DFT results

formula	space group	case	theory	remark	result
Sr0.381Ba0.619TiO3	Pm-3m	random alloy	r2SCAN	The cell didn't keep the structure that is given, since the atoms of one kind of site moved 0.11 Å together, so its values are those of a distorted form	mixing energy -0.4 meV per atom; Ω (regular solution model) -0.009 eV per shared site; D_calc 5.64 g/cm^3; relative volume of mixing ΔV_mix/V_Vegard 1.4 %
orthorhombic Al1 B1 N1 P1	Pmm2, orthorhombic	under biaxial strain of -3% in the (010) plane, other dimensions fixed	PBEsol	-	lowest optical-branch frequency at the BZ center (negative for an imaginary mode) 268.3 cm-1